{"formula": "AgBr", "sg": "#131", "xc": "HSE", "unit cell volume (4 atoms) [Å³]": 124.6}
{"formula": "Pb2STe", "sg": "R-3m", "xc": "GGA-PBEsol", "unit cell volume (hexagonal axes) [Å³]": 349.9, "number of formula units Z": 3}
{"formula": "LiSrGaP2", "sg": "I-4m2", "xc": "SevenNet-l3i5 (machine-learned potential)", "unit cell volume (Z = 2) [Å³]": 201.7}
{"formula": "Al4Co2Ru3Ta", "sg": "#38", "xc": "r²SCAN", "unit cell volume (Z = 2) [Å³]": 263.5, "volume per atom [Å³]": 13.18}
{"formula": "AlBaPt", "sg": "#198", "xc": "r²SCAN", "unit cell volume [Å³]": 327.5, "number of formula units Z": 4}
{"formula": "CsKNbSSe2", "sg": "#12", "xc": "r2SCAN+rVV10", "unit cell volume (Z = 4) [Å³]": 815.5}
{"formula": "CaN6", "sg": "#70", "xc": "HSE", "unit cell volume [Å³]": 753.0, "number of atoms in the cell": 56}
{"formula": "FeGa2Se4", "sg": "#121", "xc": "GGA-PBEsol", "unit cell volume [Å³]": 325.9, "number of atoms in the cell": 14}
{"formula": "SnSi4Ge5", "sg": "I-4", "xc": "GGA-PBEsol", "unit cell volume [Å³]": 452.5, "number of formula units Z": 2}
{"formula": "Ca2F6Pb", "sg": "#164", "xc": "GGA-PBE", "unit cell volume [Å³]": 138.4, "number of atoms in the cell": 9}
{"formula": "rock-salt CaTe", "xc": "GGA-PBEsol", "unit cell volume (Z = 4) [Å³]": 248.2}
{"formula": "Cs5Y6CuSe12", "sg": "P-62m", "xc": "r2SCAN+rVV10", "unit cell volume [Å³]": 1526, "number of atoms in the cell": 48}
{"formula": "InLiO", "sg": "#123", "xc": "r²SCAN", "unit cell volume [Å³]": 39.82, "number of atoms in the cell": 3, "volume per atom [Å³]": 13.27}
{"formula": "C3GeSi", "sg": "#44", "xc": "r²SCAN", "unit cell volume (Z = 4) [Å³]": 199.1, "volume per atom [Å³]": 9.957}
{"formula": "CuFeSSe", "sg": "#25", "xc": "r²SCAN", "unit cell volume [Å³]": 77.76, "number of formula units Z": 1, "volume per atom [Å³]": 19.44}
{"formula": "Fe2LaSn", "sg": "#194", "xc": "MACE-MPA-0 (machine-learned potential)", "unit cell volume [Å³]": 175.6, "number of formula units Z": 2, "volume per atom [Å³]": 21.95}
{"formula": "Ba2In3Ir2Sn", "sg": "#8", "xc": "r²SCAN", "unit cell volume [Å³]": 423.7, "number of formula units Z": 2}
{"formula": "La8Ag", "sg": "I4/mmm", "xc": "r²SCAN", "unit cell volume [Å³]": 611.8, "number of atoms in the cell": 18}
{"formula": "GePt4Si3", "sg": "#160", "xc": "GGA-PBEsol", "unit cell volume (hexagonal axes) [Å³]": 360.3, "number of formula units Z": 3}
{"formula": "Ag3O4P", "sg": "#161", "xc": "MACE-MPA-0 (machine-learned potential)", "unit cell volume (hexagonal axes, 48 atoms) [Å³]": 697.3, "volume per atom [Å³]": 14.53}
{"formula": "AgBi5S8", "sg": "F-43m", "xc": "r2SCAN+rVV10", "unit cell volume (Z = 4) [Å³]": 1545, "volume per atom [Å³]": 27.59}
{"formula": "C2CuO6Tl", "sg": "#148", "xc": "GGA-PBE", "unit cell volume (hexagonal axes) [Å³]": 350.2, "number of formula units Z": 3, "volume per atom [Å³]": 11.67}
{"formula": "P2W", "sg": "#12", "xc": "SevenNet-0 (machine-learned potential)", "unit cell volume [Å³]": 178.6, "number of atoms in the cell": 12}
{"formula": "CuF6Te", "sg": "#2", "xc": "r2SCAN+U", "unit cell volume [Å³]": 113.3, "number of formula units Z": 1}